Computed values

Formula	Symmetry	Functional	Remark	Total magnetic moment [μB per formula unit]
rhombohedral LiRh4As2	R-3m, #166	r2SCAN+rVV10	-	0.00
monoclinic LiSrPuO5	C2/c, #15	r2SCAN meta-GGA	-	0.00
Fe3Al	P63/mmc	DFT (PBE)	-	6.59
tetragonal Fe3SnCd2	P4/mmm, #123	TASK	another spin order may be lower	8.01